Simulation summary

When Cs2PbSn2Se4 (space group C2/m) is calculated with r2SCAN+rVV10 shifted to the HSE06 gap, the 589 nm refractive index for polarization 4° off the c-axis is 2.76, the refractive index (589 nm, nearly ⊥ bc plane) is 2.93 and the index of refraction along b at a wavelength of 589 nm is 4.61.
When Gd2ReO5 (space group I4/m) is calculated with r2SCAN shifted to the HSE06 gap, the n(E ⊥ c) at 589 nm is 2.50 and the refractive index for 589 nm light polarised parallel to the c-axis is 2.67.
When Rb3Ce3NpS8 (space group R-3m) is calculated with r2SCAN+rVV10 shifted to the HSE06 gap, the n(E ⊥ c) at 589 nm is 2.37 and the refractive index for 589 nm light polarised parallel to the c-axis is 1.95.
When CsRbCoBr4 (space group P21/m) is calculated with r2SCAN+U+rVV10 shifted to the HSE06 gap, the refractive index at 589 nm for light polarized at 44° to a is 1.75, the refractive index for 589 nm light polarised at an angle of 5° to the b-axis is 1.76 and the 589 nm refractive index for polarization 23° off the c-axis is 1.76.
We ran r2SCAN shifted to the HSE06 gap on BaCuF5 (space group C2/m) and found that its refractive index (589 nm, nearly ⊥ bc plane) is 1.68, its 589 nm refractive index for polarization 3° off the c-axis is 1.76 and its index of refraction along b at a wavelength of 589 nm is 1.96.
When K2Ga2O(PO4)2 (space group P-1) is calculated with r2SCAN shifted to the HSE06 gap, the refractive index at 589 nm for light polarized at 17° to a is 1.56, the refractive index for 589 nm light polarised at an angle of 38° to the b-axis is 1.57 and the refractive index for 589 nm light polarised at an angle of 59° to the b-axis is 1.58.
We ran r2SCAN shifted to the HSE06 gap on LaAgGe2S6 (space group C2/c) and found that its index of refraction along b at a wavelength of 589 nm is 2.64, its refractive index at 589 nm for light polarized at 35° to a is 2.65 and its 589 nm refractive index for polarization 14° off the c-axis is 2.74.
We ran r2SCAN shifted to the HSE06 gap + SOC on Na2IrH5 (space group Pnma) and found that its refractive index n along [100] at λ = 589 nm is 2.08, its index of refraction along b at a wavelength of 589 nm is 2.09 and its refractive index for 589 nm light polarised parallel to the c-axis is 2.03.
When Tl3AgMo2O8 (space group P-3m1) is calculated with r2SCAN shifted to the HSE06 gap, the n(E ⊥ c) at 589 nm is 2.22 and the refractive index for 589 nm light polarised parallel to the c-axis is 2.25.
We ran r2SCAN+rVV10 shifted to the HSE06 gap on RbPbScBr6 (space group P-31c) and found that its n(E ⊥ c) at 589 nm is 1.97 and its refractive index for 589 nm light polarised parallel to the c-axis is 1.89.
When HgGa2TeS3 (space group P1) is calculated with r2SCAN+rVV10 shifted to the HSE06 gap, the refractive index for 589 nm light polarised at an angle of 61° to the b-axis is 2.83, the 589 nm refractive index for polarization 14° off the c-axis is 2.92 and the refractive index at 589 nm for light polarized at 39° to a is 3.00.
We ran r2SCAN shifted to the HSE06 gap on AgSnF5 (space group C2/c) and found that its 589 nm refractive index for polarization 4° off the c-axis is 1.50, its index of refraction along b at a wavelength of 589 nm is 1.52 and its refractive index (589 nm, nearly ⊥ bc plane) is 1.55.
We ran r2SCAN+rVV10 shifted to the HSE06 gap on CsLuCdTe3 (space group Cmcm) and found that its refractive index n along [100] at λ = 589 nm is 2.85, its index of refraction along b at a wavelength of 589 nm is 2.61 and its refractive index for 589 nm light polarised parallel to the c-axis is 2.87.
When K3NpO4(O2)2 (space group P21/c) is calculated with r2SCAN shifted to the HSE06 gap, the index of refraction along b at a wavelength of 589 nm is 1.77, the 589 nm refractive index for polarization 17° off the c-axis is 1.79 and the refractive index at 589 nm for light polarized at 13° to a is 1.89.
We ran r2SCAN+U shifted to the HSE06 gap on MgFe2SbO6 (space group P1) and found that its refractive index at 589 nm for light polarized at 42° to a is 2.20, its refractive index for 589 nm light polarised at an angle of 27° to the b-axis is 2.23 and its refractive index at 589 nm for light polarized at 52° to a is 2.25.
We ran r2SCAN shifted to the HSE06 gap on RbK2PuF6 (space group P21/c) and found that its index of refraction along b at a wavelength of 589 nm is 1.43, its index of refraction at 589 nm for light polarized perpendicular to the ab-plane is 1.44 and its refractive index n along [100] at λ = 589 nm is 1.45.
When Mg2Al2Se3S2 (space group P-3m1) is calculated with r2SCAN+rVV10 shifted to the HSE06 gap, the n(E ⊥ c) at 589 nm is 2.40 and the refractive index for 589 nm light polarised parallel to the c-axis is 2.42.
We ran r2SCAN+U shifted to the HSE06 gap on Bi6VO8(PO4)2 (space group C2) and found that its 589 nm refractive index for polarization 6° off the c-axis is 2.15, its index of refraction along b at a wavelength of 589 nm is 2.17 and its refractive index (589 nm, nearly ⊥ bc plane) is 2.25.
When Zr6Nb2O17 (space group C2) is calculated with r2SCAN shifted to the HSE06 gap, the refractive index (589 nm, nearly ⊥ bc plane) is 2.29, the index of refraction along b at a wavelength of 589 nm is 2.30 and the 589 nm refractive index for polarization 4° off the c-axis is 2.37.
We ran r2SCAN+rVV10 shifted to the HSE06 gap on Rb3NaAu2Bi2 (space group Pm) and found that its refractive index at 589 nm for light polarized at 24° to a is 2.97, its index of refraction along b at a wavelength of 589 nm is 4.99 and its 589 nm refractive index for polarization 43° off the c-axis is 5.23.
We ran r2SCAN shifted to the HSE06 gap on Ag3VCl2F6 (space group C2/m) and found that its refractive index at 589 nm for light polarized at 3° to a is 0.96, its index of refraction along b at a wavelength of 589 nm is 0.99 and its refractive index at 589 nm approximately along c* is 1.62.
When Fe2CrCl8 (space group Cm) is calculated with r2SCAN+U+rVV10 shifted to the HSE06 gap, the index of refraction along b at a wavelength of 589 nm is 2.01, the refractive index n along [100] at λ = 589 nm is 2.12 and the refractive index for 589 nm light polarised parallel to the c-axis is 2.46.
We ran r2SCAN shifted to the HSE06 gap on Eu5SiO4Cl6 (space group C2/c) and found that its refractive index at 589 nm for light polarized at 37° to a is 1.88, its index of refraction along b at a wavelength of 589 nm is 1.89 and its 589 nm refractive index for polarization 23° off the c-axis is 1.90.
We ran r2SCAN+U shifted to the HSE06 gap on Sr2Fe2O5 (space group Pbcm) and found that its refractive index n along [100] at λ = 589 nm is 2.10, its index of refraction along b at a wavelength of 589 nm is 2.10 and its refractive index for 589 nm light polarised parallel to the c-axis is 2.15.
We ran r2SCAN+rVV10 shifted to the HSE06 gap on C14H24FeKN8 (space group I4/m) and found that its n(E ⊥ c) at 589 nm is 1.63 and its refractive index for 589 nm light polarised parallel to the c-axis is 1.64.
We ran r2SCAN+rVV10 shifted to the HSE06 gap on C11H18O3 (space group P21) and found that its refractive index at 589 nm for light polarized at 15° to a is 1.56, its index of refraction along b at a wavelength of 589 nm is 1.60 and its 589 nm refractive index for polarization 12° off the c-axis is 1.68.
We ran r2SCAN shifted to the HSE06 gap on LiGd4CuO8 (space group Cmmm) and found that its refractive index n along [100] at λ = 589 nm is 2.35, its index of refraction along b at a wavelength of 589 nm is 2.02 and its refractive index for 589 nm light polarised parallel to the c-axis is 2.35.
When Li3MnO4 (space group Pmn21) is calculated with r2SCAN+U shifted to the HSE06 gap, the refractive index n along [100] at λ = 589 nm is 1.96, the index of refraction along b at a wavelength of 589 nm is 1.98 and the refractive index for 589 nm light polarised parallel to the c-axis is 1.96.
When CdInCrS4 (space group Imma) is calculated with r2SCAN shifted to the HSE06 gap, the refractive index n along [100] at λ = 589 nm is 2.82, the index of refraction along b at a wavelength of 589 nm is 2.79 and the refractive index for 589 nm light polarised parallel to the c-axis is 2.81.
We ran r2SCAN+rVV10 shifted to the HSE06 gap on LiLuTeS (space group P3m1) and found that its n(E ⊥ c) at 589 nm is 2.67 and its refractive index for 589 nm light polarised parallel to the c-axis is 2.40.
When NaTiI4 (space group P2/m) is calculated with r2SCAN+U+rVV10 shifted to the HSE06 gap, the 589 nm refractive index for polarization 39° off the c-axis is 2.20, the index of refraction along b at a wavelength of 589 nm is 2.33 and the refractive index at 589 nm for light polarized at 41° to a is 2.49.
When AcRhTcO6 (space group P312) is calculated with r2SCAN shifted to the HSE06 gap, the n(E ⊥ c) at 589 nm is 1.76 and the refractive index for 589 nm light polarised parallel to the c-axis is 2.39.